HSE03 run on ZrTiV3Ir (space group R3m) finished: unit cell volume (hexagonal axes) = 279.4 Å³, number of atoms in the cell = 18, volume per atom = 15.52 Å³
GGA-PBEsol run on Pd7PtIn4 (space group P-1) finished: volume of the conventional unit cell = 194.3 Å³, number of atoms in the cell = 12
GGA-PBEsol run on Na2Ge2Se5 (space group P2_1/c) finished: unit-cell volume = 2025 Å³, number of formula units Z = 8, volume per atom = 28.12 Å³
SevenNet-l3i5 (machine-learned potential) run on Sc4Sb3Se (space group Pm-3m) finished: unit cell volume (8 atoms) = 194.7 Å³
PET-OMat-S+D3(BJ) (machine-learned potential) run on BiSbS3 (space group C2/m) finished: unit cell volume (20 atoms) = 480.5 Å³
r²SCAN+U run on LiCr2AsO6 (space group R3) finished: cell volume (hexagonal axes) = 280.8 Å³, number of formula units Z = 3, volume per atom = 9.360 Å³
optB88-vdW run on Sn4S3Se4Te (space group P3m1) finished: unit cell volume (12 atoms) = 316.9 Å³
PET-MAD-S 1.6+D3(BJ) (machine-learned potential) run on ScGa3Al2N6 (space group P3m1) finished: cell volume V = 137.2 Å³, number of atoms in the cell = 12
GGA-PBE run on Au finished: unit cell volume = 73.32 Å³, number of atoms in the cell = 4, volume per atom = 18.33 Å³
BEEF-vdW run on K2PdO2 (space group Immm) finished: unit cell volume (10 atoms) = 174.0 Å³, volume per atom = 17.40 Å³
MEAM (force field) run on Li7Mg (space group Im-3m) finished: unit cell volume = 331.2 Å³, number of atoms in the cell = 16
GGA-PBEsol run on GeSi3O8 (space group P3) finished: unit cell volume = 195.8 Å³, number of formula units Z = 1